{"formula": "MgIrCuSn", "sg": "F-43m", "xc": "DFT (r2SCAN)", "states at the Fermi level per eV per atom of its element (Ir 5d)": 0.62, "states at the Fermi level per eV per atom of its element (Cu 3d)": 0.094, "states at the Fermi level per eV per atom of its element (Sn 5s)": 0.066, "states at the Fermi level per eV per atom of its element (Sn 5p)": 0.44}
{"formula": "Mg4AgZn2", "sg": "R-3m", "xc": "DFT (r2SCAN)", "states at the Fermi level per eV per atom of its element (Ag 4d)": 0.034, "states at the Fermi level per eV per atom of its element (Zn 3d)": 0.003}